InScLu2N (P4/mmm, No. 123)
functional: AM05
volume of the conventional unit cell (Z = 1): 95.08 Å³

ZnCdMg4O6 (P-3m1, No. 164)
functional: DFT (PBEsol)
unit cell volume (12 atoms): 120.1 Å³
volume per atom: 10.01 Å³

Cu2BaO2 (I41/amd, No. 141)
functional: r2SCAN+U
cell volume (20 atoms): 328.8 Å³

HgMgO2 (Pmn21, No. 31)
functional: SevenNet-0 (machine-learned potential)
cell volume: 119.6 Å³
number of atoms in the cell: 8
volume per atom: 14.95 Å³